Crystal & Symmetry & Case & Method & Remark & Result \\
\hline
AmMn$_2$Ca$_3$O$_8$ & P4mm & - & hybrid DFT (HSE06) & - & calculated energy band gap 0.00 eV \\
Ga$_2$Ag$_2$Te$_3$Se & C2 & - & r2SCAN and r2SCAN+rVV10 & - & refractive index n$_b$ (E ∥ b) 3.062; refractive index n for polarisation along θ = 23° from z, φ = 180° from x 3.069; refractive index n for polarisation along θ = 67° from z, φ = 0° from x 3.082 \\
Ru$_3$Nb$_2$Y & P4/mmm & - & DFT (r2SCAN) & - & magnetization M 0.00 μB per atom \\
WNb$_4$Ta$_3$ & P4/mmm & - & DFT (r2SCAN) & - & DOS(E$_F$) 1.16 per eV per atom \\
BaLaMnSnO6 & Cm & - & r2SCAN+U shifted to the HSE06 gap & - & principal index of refraction at λ = 589 nm with vibration direction 55° from c 2.20; refractive index at 589 nm for light polarized along b 2.25; refractive index for 589 nm light polarised at an angle of 22° to the a-axis 2.31 \\
Al$_4$Bi$_2$BaO$_{12}$ & I4/m & - & r2SCAN shifted to the HSE06 gap & - & RI (long-wavelength limit) 1.96; high-frequency dielectric constant ε$_∞$ 3.82; RI at 589 nm 2.01; Δn (long-wavelength limit) 0.042; birefringence value (Δn) at λ = 589 nm 0.036; Abbe number 22 \\
amorphous tin-germanium-tellurium-selenium (11 at.% Sn, 32 at.% Ge, 28 at.% Te and 29 at.% Se) & - & - & r2SCAN+rVV10 & a learned potential made the glass; this method failed its lab check; its conductivities tend to be low & vibrational thermal conductivity at 100 K in the Allen–Feldman model 0.148 W m⁻¹ K⁻¹; vibrational thermal conductivity at 150 K in the Allen–Feldman model 0.155 W m⁻¹ K⁻¹; vibrational thermal conductivity at 200 K in the Allen–Feldman model 0.158 W m⁻¹ K⁻¹; vibrational thermal conductivity at 250 K in the Allen–Feldman model 0.160 W m⁻¹ K⁻¹; vibrational thermal conductivity at 400 K in the Allen–Feldman model 0.161 W m⁻¹ K⁻¹; vibrational thermal conductivity at 500 K in the Allen–Feldman model 0.162 W m⁻¹ K⁻¹ \\
ZnMg$_4$O$_5$ & Immm & under biaxial strain of -1% in the (010) plane & DFT (PBEsol) & - & minimum optical phonon frequency ω$_{min}$ at the Γ point (imaginary modes negative) 146.6 cm-1; average κ$_L$ at 300 K 20.12 W m⁻¹ K⁻¹; orientation-averaged phonon thermal conductivity at 300 K for isotopically pure material 20.95 W m⁻¹ K⁻¹ \\
Ba3Fe2InO8 & P-3m1 & - & r2SCAN+U & - & shear elastic modulus 44.8 GPa; Young's modulus 116 GPa; Poisson ratio 0.29; mass density 5.73 g/cm^3; bulk modulus of elasticity 92.8 GPa; elastic anisotropy index Aᵁ 0.37 \\
CrMgO$_3$ & P$\bar{1}$ & - & r2SCAN+U & - & stiffness matrix element C$_{45}$ -0.7 GPa; stiffness matrix element C$_{46}$ -7.7 GPa; stiffness matrix element C$_{56}$ -4.4 GPa \\
AuPd$_4$S & C2/c & - & DFT (r2SCAN) & - & ε$_1$ at 633 nm -1.6; absorptive part ε$_2$ of the complex permittivity for 633 nm light 22 \\
NaBa4Sb3O12 & Im-3m & - & DFT (r2SCAN) & - & r2SCAN gap without SOC 2.56 eV \\